DFT results

formula; space group; case; theory; remark; result
C₃H₇N₉O; P2₁/c; -; HSE06; -; computed band gap 4.16 eV
Li₈Na₂O₄₄U₁₁W₂; P1̄; -; r2SCAN; -; energy separation between the two highest valence bands 0.05 eV
4H-silicon carbide; -; vanadium dopant on a silicon site next to an aluminum dopant on a silicon site; HSE06; -; "total magnetisation (charge state 0) 0 μ_B; total magnetisation (charge state -1) 1 μ_B; total magnetisation (charge state -2) 2 μ_B"
Mn₂O₂₄P₆SbV₃; P1; -; r2SCAN+U; -; "distance to the convex hull 15 meV per atom; mass per unit volume 3.53 g cm⁻³; ΔE_f with SOC -2.419 eV atom⁻¹"
Cu₃MnO₁₄V₄; P1; -; r2SCAN+U; -; ΔE_f -1.92 eV atom⁻¹
Ca₄PtZn₃; Pmm2; -; r2SCAN; -; "Eliashberg coupling constant λ 0.40; partial λ of the lowest three phonon branches relative to λ_tot 25 %; superconducting transition temperature 0.19 K; anisotropic superconducting transition temperature 0.24 K; McMillan superconducting critical temperature 0.23 K; Allen–Dynes T_c 0.23 K"
Ca2AuP; R-3m; -; HSE06; -; ΔE_f -0.94 eV atom⁻¹
Hf2Ge; I4/mcm; -; rev-vdW-DF2; -; mean density of states in a window of roughly ±0.4 eV centred on E_F 0.446 states/eV per atom
KLi2YCl6; R3; -; r2SCAN+rVV10; -; "NN Li–Cl separation 2.46 Å; NN Y–Cl separation 2.65 Å; NN K–Cl separation 2.97 Å"
IrPt₅Sc₄; C2/m; -; r2SCAN; -; "CIE L* 78; a* (CIELAB colour) 0.00; yellowness (b*) 8; C* 8"
CoCu₄Pt₅; P4/mmm; -; r2SCAN; -; "ε_1 at 633 nm -13; Im(ε) at 633 nm 18"
SnO2; Pbcn; -; r2SCAN; -; "frequency of the strongest IR mode 544 1/cm; highest infrared intensity among the vibrational modes 446 km/mol; total IR intensity 2258 km/mol; ω_LO,max 745 1/cm"
At₂BiH; P6₃/mmc; -; rVV10; -; lowest zone-centre optic mode frequency (negative when imaginary) -261.1 1/cm
MoNpO₆Rb; C2/m; -; r2SCAN; -; N(E_F) including spin-orbit coupling 0.15 per eV per atom
Fr2NaPmCl6; Fm-3m; -; r2SCAN+rVV10; -; energy separation between the two highest valence bands 0.00 eV
FePaOsO6; C2/c; -; r2SCAN+U; -; "Os 5d orbital occupancy per atom 5.3; occupied Os 5d band centre relative to the VBM -4.60 eV; O 2p orbital occupancy per atom 4.8; occupied O 2p band centre relative to the VBM -4.04 eV"
CuK₅O₂Po; P4/mmm; -; r2SCAN+rVV10; -; ΔE_f -1.19 eV atom⁻¹
InMn₂Pd₉; P4/mmm; -; r2SCAN+SOC; -; spin-only magnetisation 0.63 T
La₄Y₅; I4/mmm; -; r2SCAN; -; "shear elastic modulus 20.6 GPa; E-modulus 50.4 GPa; Poisson ratio (ν) 0.22; mass per unit volume 5.16 g cm⁻³; K 30.2 GPa; elastic anisotropy (universal index) 1.4"
CoZn2Sn; P42/mnm; (112) surface, no spin; r2SCAN+rVV10; -; specific surface energy 1.36 J/m2
Pd₅SnTe₂; I4/mmm; -; r2SCAN+rVV10; -; "layer exfoliation energy 34.5 meV/Å²; E_exfoliation 69 meV per atom; Fermi-level DOS of the isolated layer 0.41 per eV per atom; work function W of the 2D sheet 4.52 eV; out-of-plane distance between a layer's outermost nuclei 7.34 Å"
interface between ZrCu₅ and GaN(0001̄); -; -; r2SCAN with HSE06 band edges; this method failed its lab check; "n-type SBH 0.45 eV; p-type SBH 2.71 eV"
TiNb4S8; P63/mmc; -; HSE06; -; computed band gap 0.00 eV
AgInMg₂Se₄; Pmn2₁; -; r2SCAN; -; net magnetization 0.00 μB per atom
L12 Pd₃Y; -; -; r2SCAN; -; "unscreened plasma frequency ω_p from the r²SCAN functional 4.73 eV; line resistivity at 8 nm linewidth and 300 K (square cross-section, r2SCAN) 18.7 μΩ-cm; electrical resistivity due to phonon scattering at 77 K, calculated with Ziman's formula and the r2SCAN functional 1.19 μΩ-cm; Drude momentum relaxation time at T = 300 K calculated with r²SCAN 32.2 fs; r2SCAN phonon-limited TCR at 300 K 0.353 % per K; resistivity anisotropy ρ_max/ρ_min (r2SCAN) 1.00"
Ruddlesden-Popper strontium orthotitanate; I4/mmm; -; r2SCAN; -; "mean Sr on-site force constant 118 N/m; mean Ti on-site force constant 337 N/m; mean O on-site force constant 162 N/m"
chalcopyrite CdSb₂Si; -; -; HSE06+D3; -; mean atomic volume 28.8 Å³/atom
Au₃Cu₂La₂; C2/m; -; PET-OMAD-S (machine-learned potential); -; mean atomic volume 20.1 Å³/atom
YMn2Si2; I4/mmm; -; mBEEF; doubtful; mean atomic volume 15.6 Å³/atom
Ca₃MgO₄; Cmmm; aluminum dopant on a magnesium site (AlMg), at the allowed chemical potentials that minimize its formation energy; r2SCAN with HSE06 band edges; -; defect formation enthalpy with the Fermi energy at midgap -0.18 eV
AlOs₄SiTaTi; P4/mmm; -; HSE06; -; computed band gap 0.12 eV
Ca4Ag3; R-3m; -; r2SCAN; -; "mean Bader effective charge Q_B of Ca 1.29 e; mean Bader effective charge Q_B of Ag -1.72 e"